BaSr4S5 (#71), electron carriers | r²SCAN with spin–orbit coupling | thermopower at 300 K for a doping level of 1e+18 cm⁻³: -500 uV/K | thermopower at 300 K for a doping level of 1e+19 cm⁻³: -304 uV/K | thermopower at 300 K for a doping level of 1e+20 cm⁻³: -125 uV/K | thermopower at 300 K for a doping level of 1e+21 cm⁻³: -34 uV/K
Al5P3Se3 (#25), at T = 600 K | DFT (r2SCAN) | κ_L: 6.9 W/(m·K) | phonon thermal conductivity of the isotopically pure crystal: 7.1 W/(m·K) | lattice thermal conductivity κ_L for 100 nm grains: 4.7 W/(m·K) | thermal diffusivity α (lattice only): 3.9 mm²/s | constant-volume volumetric heat capacity ρc_v: 1.76 MJ/(m³ K) | specific-heat-weighted anharmonic phonon linewidth in percent of frequency: 1.2